Calculated properties

Formula	Space group	Method	Result
YZr5In6	Immm	r²SCAN	energy above hull (E_hull) 32 meV per atom; atomization energy per atom 4.35 eV/atom; D(E_F) 0.61 per eV per atom; Sommerfeld constant without mass enhancement 17.2 mJ/(mol K²); crystal density 7.56 g/cm³
Y2MgRu	P4/mmm	r²SCAN	energy above hull (E_hull) 0.0 meV per atom; atomization energy per atom 4.35 eV/atom; D(E_F) 0.58 per eV per atom; Sommerfeld constant without mass enhancement 5.48 mJ/(mol K²); crystal density 5.20 g/cm³
Nb3NiAl2N	Fd-3m	r²SCAN	energy above hull (E_hull) 0.0 meV per atom; atomization energy per atom 5.96 eV/atom; D(E_F) 0.48 per eV per atom; Sommerfeld constant without mass enhancement 7.98 mJ/(mol K²); crystal density 6.99 g/cm³
CoNiB2	Amm2	r²SCAN	energy above hull (E_hull) 18 meV per atom; atomization energy per atom 5.69 eV/atom; D(E_F) 0.28 per eV per atom; Sommerfeld constant without mass enhancement 2.60 mJ/(mol K²); crystal density 7.41 g/cm³
Ba2PdPt3Sb4	P-4m2	r²SCAN	energy above hull (E_hull) 0.0 meV per atom; atomization energy per atom 4.44 eV/atom; D(E_F) 0.51 per eV per atom; Sommerfeld constant without mass enhancement 12.0 mJ/(mol K²); crystal density 9.91 g/cm³; formation energy E_f calculated with spin–orbit coupling (SOC) -0.880 eV/atom
Na4TlCe3S8	R-3m	r²SCAN	energy above hull (E_hull) 37 meV per atom; atomization energy per atom 4.36 eV/atom; D(E_F) 0.98 per eV per atom; Sommerfeld constant without mass enhancement 36.8 mJ/(mol K²); crystal density 4.15 g/cm³; formation energy E_f calculated with spin–orbit coupling (SOC) -1.733 eV/atom
Sr2Ag3Zn4In	P-4m2	r²SCAN	energy above hull (E_hull) 54 meV per atom; atomization energy per atom 2.29 eV/atom; D(E_F) 0.52 per eV per atom; Sommerfeld constant without mass enhancement 12.3 mJ/(mol K²); crystal density 6.55 g/cm³
TaMoPt2	I4/mmm	r²SCAN	energy above hull (E_hull) 77 meV per atom; atomization energy per atom 6.77 eV/atom; D(E_F) 0.68 per eV per atom; Sommerfeld constant without mass enhancement 6.40 mJ/(mol K²); crystal density 17.72 g/cm³; formation energy E_f calculated with spin–orbit coupling (SOC) -0.534 eV/atom
Sc3Pd4Ge4	Immm	r²SCAN	energy above hull (E_hull) 9 meV per atom; atomization energy per atom 4.86 eV/atom; D(E_F) 0.55 per eV per atom; Sommerfeld constant without mass enhancement 14.3 mJ/(mol K²); crystal density 7.51 g/cm³
Hf2Ir2Al	Immm	r²SCAN	energy above hull (E_hull) 80 meV per atom; atomization energy per atom 7.06 eV/atom; D(E_F) 0.60 per eV per atom; Sommerfeld constant without mass enhancement 7.10 mJ/(mol K²); crystal density 14.4 g/cm³; formation energy E_f calculated with spin–orbit coupling (SOC) -0.955 eV/atom
NiPS4	C2/m	r2SCAN+rVV10	energy above hull (E_hull) 94 meV per atom; atomization energy per atom 3.72 eV/atom; D(E_F) 0.23 per eV per atom; Sommerfeld constant without mass enhancement 3.30 mJ/(mol K²); crystal density 3.47 g/cm³
Y3Zn2Si4	C2/m	r²SCAN	energy above hull (E_hull) 0.0 meV per atom; atomization energy per atom 4.50 eV/atom; D(E_F) 0.26 per eV per atom; Sommerfeld constant without mass enhancement 5.40 mJ/(mol K²); crystal density 4.91 g/cm³
Ta7Te12	C2/m	r2SCAN+rVV10	energy above hull (E_hull) 66 meV per atom; atomization energy per atom 5.01 eV/atom; D(E_F) 0.43 per eV per atom; Sommerfeld constant without mass enhancement 19.4 mJ/(mol K²); crystal density 9.39 g/cm³; formation energy E_f calculated with spin–orbit coupling (SOC) -0.350 eV/atom
NiRuPt14	Amm2	r²SCAN	energy above hull (E_hull) 48 meV per atom; atomization energy per atom 5.64 eV/atom; D(E_F) 1.33 per eV per atom; Sommerfeld constant without mass enhancement 50.2 mJ/(mol K²); crystal density 19.91 g/cm³; formation energy E_f calculated with spin–orbit coupling (SOC) 0.022 eV/atom
MnCuAu14	Amm2	r²SCAN	energy above hull (E_hull) 33 meV per atom; atomization energy per atom 3.48 eV/atom; D(E_F) 0.30 per eV per atom; Sommerfeld constant without mass enhancement 11.2 mJ/(mol K²); crystal density 17.43 g/cm³; formation energy E_f calculated with spin–orbit coupling (SOC) -0.042 eV/atom
Ca5Al2Bi6	Pbam	r2SCAN+rVV10	energy above hull (E_hull) 0.0 meV per atom; atomization energy per atom 3.36 eV/atom; D(E_F) 0.18 per eV per atom; Sommerfeld constant without mass enhancement 5.5 mJ/(mol K²); crystal density 6.31 g/cm³; formation energy E_f calculated with spin–orbit coupling (SOC) -0.746 eV/atom